Simulation summary

Within DFT (LDA), Cd2NF in R-3m is found to have a volume of the unit cell (hexagonal axes, 12 atoms) of 164.5 Å³. tetragonal PbTiO3 was studied in r2SCAN+rVV10, where its volume of the unit cell equals 63.35 Å³ and its number of formula units Z equals 1.